Simulation summary

CuAl2-type RhZr2 | r2SCAN | interband part of Im ε(ω) at a photon energy of 0.5 eV 80 | interband part of Im ε(ω) at a photon energy of 0.75 eV 61 | interband part of Im ε(ω) at a photon energy of 1 eV 36 | interband part of Im ε(ω) at a photon energy of 1.25 eV 36 | interband part of Im ε(ω) at a photon energy of 1.5 eV 32 | interband part of Im ε(ω) at a photon energy of 2 eV 26
chromium(III) fluoride (P4/mbm) | r2SCAN+SOC | orbital magnetic moment of chromium with spins along c -0.028 μB | m_orb(Cr) for M ∥ a -0.028 μB
Pt8In2P (Cmmm), Ge substituting for In, 1 in 6 | r2SCAN+D3(BJ)-ATM | N(E) within ~0.4 eV of E_F 0.382 states/eV per atom
Ca4N2BrI (R-3m) | r2SCAN+SOC | electron effective mass 0.57 mₑ
WTeSe (C2/m) | r2SCAN+rVV10 | average volume of tungsten atoms by Bader partitioning 14.9 Å^3 | average volume of tellurium atoms by Bader partitioning 31.1 Å^3 | average volume of selenium atoms by Bader partitioning 25.8 Å^3
B2 AlIr, (110) facet, top layer AlIr, then AlIr | r2SCAN | isotropic part of the surface stress tensor (positive for tension) 5.0 N/m
TaFe4Sn intermetallic (F-43m) | r2SCAN | Ta-5d N(E_F) per eV per Ta atom 0.19 | Fe-3d N(E_F) per eV per Fe atom 0.22 | Sn-5s N(E_F) per eV per Sn atom 0.015 | Sn-5p N(E_F) per eV per Sn atom 0.15
strontium aluminum nitride (Sr3AlN3) (P63/m) | Boltzmann equation in the hybrid HSE06 | relative coherence contribution to the lattice thermal conductivity at room temperature (BTE, HSE06) 4.77 % | ratio of largest to smallest principal lattice thermal conductivity at room temperature from the phonon Boltzmann equation at the HSE06 level 1.69 | lattice contribution to the thermal conductivity at room temperature, minimized over direction (Boltzmann equation, HSE06 hybrid functional) 3.89 W/m-K | HSE06 mean relative line width of the phonon modes at room temperature from the Peierls-Boltzmann equation 2.12 % | Tr(κ_ph)/3 at room temperature at the HSE06 level 4.78 W/m-K
calcium actinium osmium oxide (CaAcOsO6) (P312) | r2SCAN | Os-site μ_spin magnitude (incl. SOC) 0.42 μB | net spin magnetisation including spin-orbit coupling 0.93 μB per formula unit
copper titanium oxide (CuTi2O5) (C2/c), neutral O vacancy defect (VO) (3-fold site), 32-atom supercell, elemental reference states | r2SCAN+rVV10 (remark: doubtful: it includes the strain energy of another functional's geometry) | formation energy E_f 3.91 eV
P213 ZrOS(110) on Pm-3m BaSnO3(110) | r2SCAN+rVV10 | work of separation W_sep 1.84 J/m^2 | minimum atom–atom distance between film and substrate 2.06 Å | potential step due to the interface dipole 1.10 eV
Tl12O5Se (C2/m) | r2SCAN+rVV10 | energy above the ground-state hull 27 meV atom⁻¹ | cohesive energy (E_coh) 3.12 eV atom⁻¹ | volumetric mass density 9.99 g/cm^3 | heat of formation with spin-orbit effects included -0.536 eV atom⁻¹
CoNi2RhIr (P21/m) | r2SCAN+SOC | m_orb(Co) for M ∥ b 0.079 μB
platinum digermanide (Fm-3m) | BEEF-vdW | N(E) within ~0.2 eV of E_F 0.447 states/eV per atom | average band velocity magnitude at E_F 7.719 10⁵ m/s | Hill shear modulus 9.95 GPa | polycrystalline Young's modulus (Hill) 28.92 GPa | stiffness matrix element C11 121.1 GPa | stiffness matrix element C12 91.51 GPa
wurtzite aluminum nitride, defect pair of a Sc atom occupying an Al lattice site and a Zr atom occupying an Al lattice site (ScAl–ZrAl) | HSE06 | pairing energy (positive means attraction) for E_F at the VBM 0.01 eV | pairing energy (positive means attraction) for E_F at midgap 0.01 eV | pairing energy (positive means attraction) for E_F at the CBM 0.69 eV | pairing energy (positive means attraction) for neutral defects 0.26 eV
cubic YNi2(110)/rhombohedral KTbS2(10-14) Schottky contact | r2SCAN+rVV10 with HSE06 band edges (remark: this method failed a lab check: a barrier's change between two metals on one substrate; 4f levels left out) | electron injection barrier 0.400 eV | hole injection barrier 2.74 eV
Ag2MoI4O14 (C2/c) | B3LYP | formation energy -0.52 eV atom⁻¹
α-tellurium dioxide | r2SCAN+rVV10, corrected for spin-orbit coupling | formation energy -1.10 eV atom⁻¹ [measured: formation enthalpy = -77.3 kcal/mol (298 K)]
MnCa2O3Cl (P4/nmm) | HSE06 | magnitude of the largest Mn magnetic moment within atomic spheres 3.15 μB | magnitude of the largest O magnetic moment within atomic spheres 0.13 μB
Au2Pb3 intermetallic (P63/mmc), +1% (0001) biaxial strain, out-of-plane dimension fixed | LDA | N(E) within ~0.2 eV of E_F 0.507 states/eV per atom
lead neptunium sulfide (Pb2NpS4) (Pbam) | r2SCAN+rVV10 shifted to the HSE06 gap | long-wavelength refractive index 2.85 | optical permittivity ε_opt 8.15 | RI at 589 nm 3.17 | Δn (long-wavelength limit) 0.164 | birefringence value (Δn) at λ = 589 nm 0.308 | direct absorption edge (α = 1 μm⁻¹) 1.78 eV
mercury phosphide (HgP2) (P63/mmc), p-type transport | r2SCAN+SOC (remark: The undoped crystal's own electrons and holes change the coefficient by 10 μV/K or more up to 10¹⁹ per cm³ at 600 K and up to 10²⁰ at 900 K, and the second set's often at heavier doping and lower temperature too. Those values, of which some even have their sign reversed, hang on the gap, and on giving electrons and holes the same relaxation time. r2SCAN usually makes a gap too narrow. HSE06 gives these bands a gap of 0.27 eV) | S (600 K, doping 1e+18 cm⁻³) 57 uV/K | S (600 K, doping 1e+19 cm⁻³) 305 uV/K | S (600 K, doping 1e+20 cm⁻³) 206 uV/K | S (600 K, doping 1e+21 cm⁻³) 147 uV/K
C10H13Cl3CoN4 (Cc) | r2SCAN+rVV10 | average Co Bader charge 1.17 e | average C Bader charge 0.31 e | average N Bader charge -1.33 e | average H Bader charge 0.24 e | average Cl Bader charge -0.69 e
tantalum tungsten arsenide (TaWAs2) (Imm2) | LDA (remark: without LO-TO splitting) | highest Γ-point phonon frequency 286 1/cm
mercury indium fluoride (HgIn2F2) (I4/mmm) | r2SCAN | visible light transmission (VLT) through a 10 nm film 30 % | width of the hyperbolic region 0.00 eV | mean interband ε″ (800–2500 nm) 0.08
hafnium zirconium oxide (HfZr3O) (Pm-3m) | r2SCAN | N(E_F) with SOC 0.69 per eV per atom | E_coh (SOC) 6.31 eV atom⁻¹
ytterbium cobalt carbide (YbCoC2) (Amm2) | r2SCAN | ratio of absorption cross-section to particle volume for a small sphere suspended in water at wavelengths of 400 to 700 nm 17 μm²/μm³ | ratio of absorption cross-section to particle volume for a small sphere suspended in water at wavelengths of 700 to 1350 nm 6.6 μm²/μm³
YPdZn intermetallic (P-62m) | r2SCAN | elastic tensor component C11 131 GPa | elastic tensor component C12 76.8 GPa | elastic tensor component C13 83.5 GPa | elastic tensor component C33 115 GPa | elastic tensor component C44 29.3 GPa
Ta2Nb5 intermetallic (R-3m) | r2SCAN | N(E_F) with SOC 1.36 per eV per atom | E_coh (SOC) 6.69 eV atom⁻¹
MgHf3 intermetallic (I4/mmm) | r2SCAN | average volume of magnesium atoms by Bader partitioning 6.2 Å^3 | average volume of hafnium atoms by Bader partitioning 26.8 Å^3
gallium aluminum fluoride (GaAlF6) (R-3), (11-20) facet, top layer a half-occupied layer of F, then a half-occupied layer of F and F | r2SCAN | filled surface-state level above E_v 2.05 eV | isotropic part of the surface stress tensor (positive for tension) -0.2 N/m
lithium gadolinium antimonide (Li3GdSb2) (P-3m1), 300 K | r2SCAN | frequency at which the normalised accumulated lattice thermal conductivity reaches 50% 49 1/cm | frequency at which the normalised accumulated lattice thermal conductivity reaches 90% 80 1/cm